Computed values

GaInSeS2 in Cmc21
functional: HSE06+D3
calculated smallest direct band-gap energy E_g,dir: 2.63 eV
mass per unit volume: 4.84 g/cm3
formation energy ΔE_cp relative to the most competing phases: -6 meV atom⁻¹

C14H16FN5O3 in P-1
functional: HSE
calculated smallest direct band-gap energy E_g,dir: 3.27 eV
calculated band gap in the presence of spin-orbit coupling: 3.25 eV

LuYCu2O4 in R-3m
functional: HSE
calculated smallest direct band-gap energy E_g,dir: 4.06 eV

rubidium calcium vanadium sulfide (RbCaVS4) in P21/m
functional: HSE
calculated smallest direct band-gap energy E_g,dir: 2.39 eV
calculated band gap in the presence of spin-orbit coupling: 2.33 eV

barium platinum plutonium oxide (BaPtPuO6) in P-31c
functional: HSE
calculated smallest direct band-gap energy E_g,dir: 2.10 eV

strontium palladium oxide (SrPd4O8) in R-3m
functional: HSE
calculated smallest direct band-gap energy E_g,dir: 1.52 eV

Sr2Cu2CoO2S2 in I4/mmm
functional: GW (G0W0 from r2SCAN)
calculated smallest direct band-gap energy E_g,dir: 2.06 eV
calculated band gap in the presence of spin-orbit coupling: 1.85 eV
quasiparticle renormalization factor Z at the VBM: 0.72
QP renormalization factor Z_CBM: 0.68

AgSrP2O7 in P21/c
functional: HSE
calculated smallest direct band-gap energy E_g,dir: 2.40 eV

claudetite I (diarsenic trioxide), using the r2SCAN-rVV10 relaxed structure
functional: G0W0 from HSE06
calculated smallest direct band-gap energy E_g,dir: 6.52 eV
experiment: band gap = 4.0 eV (monoclinic)

sodium aluminum tantalum nitride (NaAl2TaN4) in P-3m1
functional: HSE
calculated smallest direct band-gap energy E_g,dir: 1.83 eV

fingerite (V6Cu11O26)
functional: r²SCAN
calculated smallest direct band-gap energy E_g,dir: 1.12 eV

V2Ba2Te2O11 in P21/m, geometry: r2SCAN
functional: PBE0
calculated smallest direct band-gap energy E_g,dir: 5.37 eV